DFT results

formula & symmetry & theory & result \\
\hline
ZnSnAs2P12 & Pnma & DFT-PBEsol & unit-cell volume 1265 Å³; number of formula units Z 4 \\
orthorhombic HfTi$_{2}$SiO$_{8}$ & Pmmm & SevenNet-0 (machine-learned potential) & unit-cell volume (Z = 1) 127.7 Å³ \\